Computed values

Ti$_4$C$_2$PSe (space group P-6m2) was studied in r2SCAN meta-GGA, where its formation energy equals -1.17 eV/atom.
K$_2$AuAgO$_4$ (space group Amm2) was studied in HSE06 hybrid DFT, where its formation energy equals -0.65 eV/atom.
Within r²SCAN+rVV10, KPb2AcCl8 (space group Pmmm) is found to have a formation energy of -2.07 eV/atom.
K$_4$NaZn$_3$F$_{12}$ (space group Im-3m) was studied in r2SCAN meta-GGA, where its formation energy equals -2.76 eV/atom.
Within rVV10, Zn$_2$Cl$_3$Br (space group Pmm2) is found to have a formation energy of -1.26 eV/atom.
Within r2SCAN meta-GGA, YSi3N5 (space group P212121) is found to have a formation energy of -1.44 eV/atom.
Within r2SCAN meta-GGA, SrPtAu (space group Imma) is found to have a formation energy of -0.80 eV/atom.
silicon ditelluride (space group Cmmm) (NM calculation) was studied in r²SCAN+rVV10, where its formation energy equals -0.04 eV/atom.
Y$_4$CdPdAg$_2$ (space group P4/mmm) (superlattice, 1/1 stacking) was studied in optB88-vdW (remark: doubtful: it includes the strain energy of another functional's geometry), where its formation energy equals -0.52 eV/atom.
Ba3ThSe5S2 (space group Imm2) was studied in r²SCAN+rVV10, where its formation energy equals -1.95 eV/atom.
In2Ge2O7 (space group C2/m) (no spin) was studied in r2SCAN meta-GGA, where its formation energy equals -1.83 eV/atom.
Within r²SCAN+D4, Yb$_2$Ni$_{12}$P$_7$ (space group P-6) is found to have a formation energy of -0.80 eV/atom.
Pb$_2$SnGeTe$_4$ (space group Cm) was studied in r²SCAN+rVV10, where its formation energy equals -0.30 eV/atom.
CuHgI$_2$ (space group P2/m) was studied in r²SCAN+rVV10, where its formation energy equals -0.19 eV/atom.
Within r2SCAN meta-GGA, BaSc$_3$Ru$_2$Ge (space group P4/nmm) is found to have a formation energy of -0.69 eV/atom.
Cu$_6$In (space group P4/mmm) was studied in r2SCAN meta-GGA, where its formation energy equals 0.01 eV/atom.